DFT results

At the r2SCAN+rVV10 level, C6H4B2Cl6N2Se in C2/c shows a 2p-projected electron count per C site in the occupied bands of 2.8, a centre of gravity of the occupied C 2p states with respect to the top of the valence band of -4.59 eV, a 1s-projected electron count per H site in the occupied bands of 0.7, a centre of gravity of the occupied H 1s states with respect to the top of the valence band of -5.19 eV, a 2p-projected electron count per B site in the occupied bands of 1.3 and a centre of gravity of the occupied B 2p states with respect to the top of the valence band of -4.50 eV.
At the r²SCAN level, V2MnCoIr2Ga2 in #115 shows a Fermi-level density of states of 0.50 per eV per atom.